DFT results

| crystal | space group | functional | remark | result | measured |
|---|---|---|---|---|---|
| TlAg2InBr6 | R3 | HSE | - | calculated least direct gap 2.91 eV; calculated band gap with spin-orbit coupling 2.65 eV; calculated least direct gap with spin-orbit coupling 2.86 eV | - |
| LiAg2NbSe4 | P-42m | r²SCAN+rVV10 | - | calculated least direct gap 1.49 eV | - |
| SrCo2(AsO4)2 | P-1 | r²SCAN+U | - | calculated least direct gap 3.21 eV | - |
| Mn3VSb2P6O24 | #146 | r²SCAN+U | - | calculated least direct gap 0.98 eV; calculated band gap with spin-orbit coupling 0.94 eV | - |
| zircon-type VYO4 | - | r²SCANh | - | calculated least direct gap 4.26 eV | optical gap = 4.0 eV (absorption edge, approximate) |
| beta-Cs2SO4 | - | r²SCAN0 | - | calculated least direct gap 8.28 eV | - |
| ZrZnSr2S5 | #36 | HSE | - | calculated least direct gap 1.79 eV; calculated band gap with spin-orbit coupling 1.72 eV | - |
| Rb3Hg2Cl5F2 | I4/mmm | r²SCAN+rVV10 | - | calculated least direct gap 2.38 eV; calculated band gap with spin-orbit coupling 0.92 eV | - |
| FeBiSrRaO6 | #216 | HSE | - | calculated least direct gap 1.15 eV; calculated band gap with spin-orbit coupling 1.18 eV | - |
| La2PbS4 | #122 | HSE | - | calculated least direct gap 3.08 eV | - |
| Sr2GdRuO6 | P21/c | HSE | - | calculated least direct gap 2.36 eV | - |
| Fe2NaO3 | #11 | r²SCAN+U | - | calculated least direct gap 1.73 eV | - |
| FrLiAl4Sb2Te4 | P1 | HSE | - | calculated least direct gap 1.81 eV; calculated band gap with spin-orbit coupling 1.66 eV | - |
| Gd(NH3)Br3 | P-1 | r²SCAN+rVV10 | - | calculated least direct gap 3.45 eV | - |
| PaHoSe4 | #12 | HSE | 4f levels left out | calculated least direct gap 1.98 eV; calculated band gap with spin-orbit coupling 1.66 eV; calculated least direct gap with spin-orbit coupling 1.80 eV | - |
| Mg5Sb3 | #8 | HSE | - | calculated least direct gap 1.08 eV; calculated band gap with spin-orbit coupling 0.78 eV; calculated least direct gap with spin-orbit coupling 1.07 eV | - |
| HoLiP4O12 | #15 | HSE | 4f levels left out | calculated least direct gap 8.12 eV | - |
| Bi3Ba4KO | #140 | r²SCANh | - | calculated least direct gap 1.59 eV; calculated band gap with spin-orbit coupling 1.27 eV; density 5.93 g/cm³; energy above competing phases -40 meV/atom | - |
| ZnSn(SO4)3 | R3c | r²SCAN | - | calculated least direct gap 3.42 eV; calculated band gap with spin-orbit coupling 3.43 eV | - |
| Ac2PrK3Se6 | #12 | HSE | 4f levels left out | calculated least direct gap 3.17 eV; calculated band gap with spin-orbit coupling 2.88 eV; calculated least direct gap with spin-orbit coupling 3.04 eV | - |
| Ba3MnTi2O9 | P63mc | HSE | - | calculated least direct gap 3.77 eV | - |
| Y2CN3Cl | #65 | HSE | - | calculated least direct gap 3.74 eV; calculated band gap with spin-orbit coupling 2.99 eV | - |
| FeLiSe2 | #8 | HSE | - | calculated least direct gap 1.79 eV; density 3.91 g/cm³; energy above competing phases 37 meV/atom | - |
| NaSc3(H2PO3)6(HPO3)2 | P-1 | HSE | - | calculated least direct gap 7.24 eV; calculated band gap with spin-orbit coupling 7.24 eV | - |